{"formula": "rhombohedral ZrNb3O6", "sg": "R-3", "case": "free carriers (electrons)", "xc": "r2SCAN + SOC", "remark": "The undoped crystal's own electrons and holes change the coefficient by 10 μV/K or more up to 10¹⁸ per cm³ at 900 K, and the second set's often at heavier doping and lower temperature too. Those values hang on the gap, and on giving electrons and holes the same relaxation time. r2SCAN usually makes a gap too narrow. HSE06 gives these bands a gap of 1.93 eV", "Seebeck coefficient at 300 K (doping 1e+18 per cm³) [μV/K]": -733, "Seebeck coefficient at 300 K (doping 1e+19 per cm³) [μV/K]": -535, "Seebeck coefficient at 300 K (doping 1e+20 per cm³) [μV/K]": -336, "Seebeck coefficient at 300 K (doping 1e+21 per cm³) [μV/K]": -136}
{"formula": "orthorhombic ScAlN2", "sg": "Pmc2_1", "xc": "r²SCAN", "mean linear thermal expansion (1300 K) [ppm/K]": 6.1}
{"formula": "orthorhombic CsSmCdTe3", "sg": "Cmcm", "xc": "r2SCAN+rVV10", "remark": "4f levels left out", "energy above hull [meV/atom]": 0.0, "density [g/cm³]": 5.71, "formation energy with spin-orbit coupling [eV/atom]": -1.305, "experiment": "density 5.689 g/cm³ (orthorhombic, calculated from X-ray cell)"}
{"formula": "orthorhombic HfO2", "sg": "Pca2_1", "case": "O_i defect, under the most favorable growth conditions for the defect", "xc": "r2SCAN with HSE06 band edges", "formation energy with Fermi level at valence band top (charge +2) [eV]": 1.32, "formation energy with Fermi level at valence band top (charge +1) [eV]": 2.05, "formation energy with Fermi level at valence band top (charge 0) [eV]": 2.83, "formation energy with Fermi level at valence band top (charge -2) [eV]": 7.24}
{"formula": "DyBi2O4I", "sg": "P4/mmm", "case": "Pb on Bi's site", "xc": "r2SCAN with HSE06 band edges", "remark": "4f levels left out", "transition level above valence band (0/-1) [eV]": 0.40, "transition level below conduction band (0/-1) [eV]": 1.77}
{"formula": "tetragonal Ta2Pd", "sg": "P4/nmm", "case": "[001]–[100] shear strain: +2.25%", "xc": "GGA-PBEsol", "lowest optical phonon at the zone centre (negative if imaginary) [cm⁻¹]": 82.27}
{"formula": "trigonal Ba2H3At", "sg": "P-3m1", "xc": "r2SCAN + SOC", "r2SCAN gap with the coupling [eV]": 2.74}
{"formula": "tetragonal Tl2Sc2As2O", "sg": "I4/mmm", "case": "cell parameters taken from K2Sc2As2O", "xc": "r2SCAN+rVV10", "mean distance to the nearest neighbour [Å]": 2.625, "mean distance from the Tl site to its 14 nearest neighbours [Å]": 3.586}
{"formula": "monoclinic Rb2NpCl4F2", "sg": "C2/m", "xc": "r2SCAN+U", "other spins edge below the valence band top [eV]": 0.75, "other spins edge above the conduction band bottom [eV]": 0.55}
{"formula": "Ca4S3", "sg": "R-3m", "xc": "r2SCAN+rVV10", "nearest neighbours (Ca–S) [Å]": 2.82}
{"formula": "tetragonal YScO2S", "sg": "P4mm", "case": "T = 600 K", "xc": "r²SCAN", "lattice thermal conductivity (a) [W/(m K)]": 7.7, "lattice thermal conductivity (b) [W/(m K)]": 7.7, "lattice thermal conductivity (c) [W/(m K)]": 4.8}
{"formula": "tetragonal SrMg2Rh2B", "sg": "P4/mmm", "xc": "r²SCAN", "daylight through a 10 nm film [%]": 41, "width of hyperbolic range [eV]": 0.00, "mean interband ε2 from 800 to 2500 nm": 17}
{"formula": "α-Zr2O(PO4)2", "sg": "C2/m", "case": "holes", "xc": "HSE06 + SOC", "highest power factor over relaxation time (300 K) [×10¹⁰ W/(m K² s)]": 10, "highest power factor over relaxation time (600 K) [×10¹⁰ W/(m K² s)]": 19, "highest power factor over relaxation time (900 K) [×10¹⁰ W/(m K² s)]": 22}
{"formula": "Rb3KZn2Ge2", "sg": "Pm", "case": "neutral H interstitial, 32-atom cell, from the pure elements", "xc": "r2SCAN+D3(BJ)", "formation energy [eV]": 0.44}
{"formula": "orthorhombic Au3Zn2Al", "sg": "Cmmm", "xc": "PET-OMat-S (machine-learned potential)", "remark": "without LO-TO splitting", "highest zone-center phonon frequency [cm-1]": 243}
{"formula": "HfVO4", "sg": "P2/c", "xc": "r2SCAN+U", "quadrupole coupling size (V) [MHz]": 5.95, "highest NQR line (V) [MHz]": 1.24}
{"formula": "monoclinic Sr3LaScN4", "sg": "P2_1/c", "xc": "r²SCAN", "formation energy [eV/atom]": -1.15}
{"formula": "GaSiO3", "sg": "P-31m", "xc": "GW (G₀W₀@r2SCAN)", "theoretical least direct gap [eV]": 6.63, "quasiparticle weight at valence top": 0.82, "quasiparticle weight at conduction bottom": 0.84, "theoretical band gap with spin-orbit coupling [eV]": 6.63, "theoretical least direct gap with spin-orbit coupling [eV]": 6.63}
{"formula": "HfIr6Ga5", "sg": "Immm", "xc": "r²SCAN", "formation energy [eV/atom]": -0.57}
{"formula": "Sr2NiCuGe4", "sg": "Amm2", "xc": "r²SCAN", "absorption of a small sphere in water (400 to 700 nm) [μm²/μm³]": 19, "absorption of a small sphere in water (700 to 1350 nm) [μm²/μm³]": 8.9}
{"formula": "monoclinic BiTe2", "sg": "C2/m", "xc": "r2SCAN+rVV10 and r2SCAN", "strongest infrared line [cm-1]": 50, "strongest infrared line's intensity [km/mol]": 353, "total infrared intensity [km/mol]": 835, "highest polar longitudinal frequency [cm-1]": 149}
{"formula": "orthorhombic Ba2Nb2O7", "sg": "Cmc2_1", "case": "Nb_i defect", "xc": "r2SCAN with HSE06 band edges", "remark": "further charges may be stable", "unpaired electrons (charge +5)": 0.00, "unpaired electrons (charge +4)": 1, "unpaired electrons (charge +3)": 0.00, "unpaired electrons (charge +2)": 1}
{"formula": "monoclinic Nb5Sb2Te2", "sg": "C2/m", "xc": "r2SCAN+rVV10", "density [g/cm³]": 8.25, "energy above competing phases [meV/atom]": 19, "cohesive energy [eV/atom]": 5.37, "states at Fermi level [per eV per atom]": 0.48}
{"formula": "o'-P2O5", "sg": "Pnma", "xc": "r2SCAN+rVV10 and r2SCAN", "electron Frohlich coupling": 1.80, "electron polaron binding [meV]": 181, "electron polaron mass [m_e]": 0.80, "hole Frohlich coupling": 5.36, "mean longitudinal polar phonon [meV]": 98}